Computed values

| formula | space group | theory | result |
|---|---|---|---|
| MgSr2Zn | Fm-3m, no. 225 | r²SCAN | cell volume V 528.0 Å³; number of formula units Z 4; volume per atom 33.00 Å³ |
| NaZnP | P4/nmm, no. 129 | r²SCAN | unit cell volume 111.5 Å³; number of formula units Z 2 |
| BaCuZnIn | R3m, no. 160 | r²SCAN | unit-cell volume (hexagonal axes, Z = 3) 314.2 Å³; volume per atom 26.18 Å³ |
| CaAu2GaGe | I4mm, no. 107 | PET-OMat-S (machine-learned potential) | cell volume V 211.6 Å³; number of formula units Z 2 |
| Mg2Cu | Fddd, no. 70 | OFR2 | unit cell volume (48 atoms) 833.3 Å³ |
| YTiO | P4/nmm | PBEsol | volume of the conventional unit cell 89.70 Å³; number of atoms in the cell 6; volume per atom 14.95 Å³ |
| ferroelectric orthorhombic ZrO2 | - | PBE | unit-cell volume (Z = 4) 139.2 Å³ |
| TlZnCl4 | P1, no. 1 | rev-vdW-DF2 | conventional cell volume 315.1 Å³; number of formula units Z 2 |